Simulation summary

* monoclinic VAl<sub>2</sub>MnSe<sub>5</sub> in Pm: DFT-r2SCAN total magnetic moment per atom 0.0 μB/atom
* PrHg(111) [Pm-3m] grown on MoTe<sub>2</sub>(001) [P2<sub>1</sub>/m]: r²SCAN+rVV10 ideal work of separation 1.26 J m-2, smallest cross-interface atomic separation 2.99 Å, Φ(film) − Φ(substrate) -2.06 eV
* tetragonal In<sub>5</sub>AgCa<sub>2</sub> in I4/mmm, neutral In on the Ag site (In<sub>Ag</sub>), cell size N<sub>atoms</sub> = 32: DFT-r2SCAN mean density of states in a window of roughly ±0.4 eV centred on E<sub>F</sub> 0.427 states/eV per atom
* ordered TiI₀.₅Cl₂.₅ in Amm2, #38: r²SCAN+U+rVV10 E<sub>hull</sub> 39 meV per atom, density 3.04 g/cm^3, ΔH<sub>f</sub> (incl. SOC) -1.696 eV/atom
* CoNiZnGa in F-43m: DFT-r2SCAN unscreened Drude plasma energy 4.89 eV, first (lowest) plasmon energy 14.84 eV, plasmonic quality factor −ε<sub>1</sub>/ε<sub>2</sub> at 633 nm 0.44, solar absorptivity of the opaque material 42 %, visible light transmittance of a 10 nm film 31 %, absorptive part ε<sub>2</sub> of the interband dielectric function averaged from 800 to 2500 nm 23
* trigonal Sn<sub>2</sub>HfBa<sub>3</sub>O<sub>9</sub> in P-3m1: DFT-r2SCAN E<sub>hull</sub> 0.0 meV per atom, cohesive energy E<sub>c</sub> 5.85 eV/atom, density 7.55 g/cm^3, ΔH<sub>f</sub> (incl. SOC) -2.870 eV/atom
* rhombohedral TlNaI<sub>2</sub> in R-3m: r²SCAN+rVV10 principal EFG component V<sub>zz</sub> at the I site 2.71 ×10²¹ V/m², (V<sub>xx</sub> − V<sub>yy</sub>)/V<sub>zz</sub> at the I site 0.00, I quadrupolar coupling constant C<sub>Q</sub> (absolute value) 45.1 MHz, frequency of the uppermost I NQR line 13.5 MHz
* α-zinc metaphosphate in C2/c: DFT-r2SCAN shear modulus μ 45.4 GPa, E 116 GPa, Poisson ratio (ν) 0.28, density 3.63 g/cm^3, bulk modulus B 83.9 GPa, A<sub>U</sub> 0.81; vs experiment: ZnP2O6 (amorphous): density = 2.88 g/cm³ (melt-quenched glass)
* trigonal Ir<sub>4</sub>Co<sub>5</sub>Mg<sub>3</sub>K<sub>3</sub>O<sub>24</sub> in P312: DFT-HSE06 calculated VBM–CBM gap 1.2 eV
* hexagonal ThRb<sub>2</sub>F<sub>6</sub> in P-62m, vacancy on the Rb sublattice (V<sub>Rb</sub>): r²SCAN with HSE06 band edges (remark: further charges may be stable) zero-phonon line for electron capture in charge state 0 6.32 eV, relaxation energy E<sub>rel</sub> (electron capture, initial charge 0) 2.92 eV, average vibrational quantum for electron capture by a centre of charge 0 46 meV, lower limit of the Huang-Rhys parameter for electron capture at q = 0 64.3, configuration-coordinate crossing-point barrier for electron capture by the 0 charge state 0.98 eV, luminescence band maximum for radiative capture of an electron by the defect with charge 0 3.39 eV
* tetragonal Al<sub>5</sub>GaSb<sub>4</sub>As<sub>2</sub> in P-4m2: HSE06 with spin-orbit coupling HSE06 direct–fundamental gap difference including SOC 0.00 eV, decrease in the HSE06 bandgap on including SOC 0.22 eV
* Sr2NiSn3 in Fmmm: DFT-r2SCAN volume 29 Å³/atom
* high-temperature barium metagermanate: DFT-HSE06 calculated smallest valence-to-conduction band separation at the same k-point 5.55 eV
* tetragonal PtZnTeO<sub>6</sub> in P4<sub>2</sub>nm, T/K = 300: DFT-r2SCAN frequency below which phonons contribute 50% of κ<sub>L</sub> in 100 nm grains 101 cm^-1, frequency below which phonons contribute 90% of κ<sub>L</sub> in 100 nm grains 213 cm^-1
* TiSn3SAsSe6 in Pm, middle pair: HISS mean density of states in a window of roughly ±0.4 eV centred on E<sub>F</sub> 0.172 states/eV per atom
* monoclinic Ag<sub>4</sub>ScY in C2/m, (010) biaxial strain, ε = +0.5%: DFT-PBEsol mean density of states in a window of roughly ±0.2 eV centred on E<sub>F</sub> 0.408 states/eV per atom, strain energy per atom 0.291 meV per atom, average in-plane stress (tensile positive) 0.538 GPa